GaZnTiZr in I-4m2, #119, biaxial ε_∥ = -1.2%, (001) plane
functional: PBEsol+DMFT
coefficient of the T-linear term in the electronic heat capacity: 9.036 mJ/(mol K²)

Bi2ZnTi6 in P-62m, #189, in the unit cell of Zr6ZnBi2
functional: PBEsol+DMFT
coefficient of the T-linear term in the electronic heat capacity: 28.719 mJ/(mol K²)

Cr8TaZr3 in R3m, #160
functional: DFT (r2SCAN)
energy above the ground-state hull: 147 meV atom⁻¹
cohesion energy: 4.26 eV per atom
DOS at E_F: 0.49 per eV per atom
band-structure Sommerfeld coefficient γ_band: 13.9 mJ/(mol K²)
density ρ: 8.18 g/cm³
formation energy per atom including spin-orbit coupling: 0.144 eV per atom

Ti2TaRu5B2 in P4/mbm
functional: DFT (r2SCAN)
energy above the ground-state hull: 40 meV atom⁻¹
cohesion energy: 6.75 eV per atom
DOS at E_F: 0.38 per eV per atom
band-structure Sommerfeld coefficient γ_band: 8.9 mJ/(mol K²)
density ρ: 10.26 g/cm³
formation energy per atom including spin-orbit coupling: -0.637 eV per atom

nickel monoboride (NiB) in I41/amd, #141
functional: DFT (PBEsol)
lowest Γ-point phonon frequency excluding acoustic modes (imaginary reported as negative): 144.4 cm-1
mean coefficient of linear thermal expansion at room temperature: 8.622 ppm/°C
thermodynamic Grüneisen parameter γ_th at room temperature: 1.813
C_p at room temperature: 38.34 J/(mol K)
entropy S at T = 298.15 K: 35.50 J/(mol K)
measured: NiB (Cmcm): heat capacity 34.63 J/(mol K) (298.15 K), standard entropy 30.13 J/(mol K) (298.15 K)

Zn2AgPd8 in C2/m, #12
functional: DFT (r2SCAN)
energy above the ground-state hull: 13 meV atom⁻¹
cohesion energy: 3.78 eV per atom
DOS at E_F: 0.61 per eV per atom
band-structure Sommerfeld coefficient γ_band: 15.8 mJ/(mol K²)
density ρ: 11.1 g/cm³

Sn2Ti in I4/mcm, #140
functional: PBEsol+DMFT
coefficient of the T-linear term in the electronic heat capacity: 5.298 mJ/(mol K²)

BiAg3 in Pmmn, #59
functional: DFT (r2SCAN)
energy above the ground-state hull: 78 meV atom⁻¹
cohesion energy: 2.64 eV per atom
DOS at E_F: 0.31 per eV per atom
band-structure Sommerfeld coefficient γ_band: 2.88 mJ/(mol K²)
density ρ: 10.71 g/cm³
formation energy per atom including spin-orbit coupling: 0.096 eV per atom

FeMo5Nb6 in Immm, #71
functional: DFT (r2SCAN)
energy above the ground-state hull: 36 meV atom⁻¹
cohesion energy: 6.03 eV per atom
DOS at E_F: 0.58 per eV per atom
band-structure Sommerfeld coefficient γ_band: 16.4 mJ/(mol K²)
density ρ: 9.23 g/cm³

CoPt2Cu in P4/mmm
functional: PBEsol+DMFT
coefficient of the T-linear term in the electronic heat capacity: 48.64 mJ/(mol K²)

InAl2P3 in Cc
functional: DFT (r2SCAN)
constant-volume heat capacity at 50 K: 24.6 J/(mol K)
constant-volume heat capacity at 100 K: 58.8 J/(mol K)
constant-volume heat capacity at 200 K: 106.8 J/(mol K)
constant-volume heat capacity at 298 K: 126.6 J/(mol K)
constant-volume heat capacity at 600 K: 143.4 J/(mol K)
constant-volume heat capacity at 1000 K: 147.6 J/(mol K)

Nb3W2Mo2 in P-1
functional: DFT (r2SCAN)
energy above the ground-state hull: 40 meV atom⁻¹
cohesion energy: 6.70 eV per atom
DOS at E_F: 0.51 per eV per atom
band-structure Sommerfeld coefficient γ_band: 8.40 mJ/(mol K²)
density ρ: 11.99 g/cm³
formation energy per atom including spin-orbit coupling: -0.056 eV per atom

Cu4Dy3Ge4 in Immm, #71
functional: DFT (r2SCAN)
energy above the ground-state hull: 0.0 meV atom⁻¹
DOS at E_F: 0.19 per eV per atom
band-structure Sommerfeld coefficient γ_band: 5.0 mJ/(mol K²)
density ρ: 8.98 g/cm³

Zn2HfGe in P4/mmm, #123
functional: DFT (r2SCAN)
energy above the ground-state hull: 37 meV atom⁻¹
cohesion energy: 3.61 eV per atom
DOS at E_F: 0.34 per eV per atom
band-structure Sommerfeld coefficient γ_band: 3.20 mJ/(mol K²)
density ρ: 9.87 g/cm³
formation energy per atom including spin-orbit coupling: -0.309 eV per atom

La2MnPt4Ga3 in P-4m2
functional: DFT (r2SCAN)
energy above the ground-state hull: 25 meV atom⁻¹
cohesion energy: 5.24 eV per atom
DOS at E_F: 0.64 per eV per atom
band-structure Sommerfeld coefficient γ_band: 15.0 mJ/(mol K²)
density ρ: 11.26 g/cm³
formation energy per atom including spin-orbit coupling: -0.996 eV per atom

Y12Co6Te in Im-3
functional: r2SCAN+DMFT at 600 K with a fixed double counting
percentage of magnetic-ion-derived states at the poorer edge of the DMFT gap E_g, reported as 0 if E_g is zero or set by a wide band: 0.00 %
electronic heat capacity coefficient by DMFT: 36 mJ/(mol K²)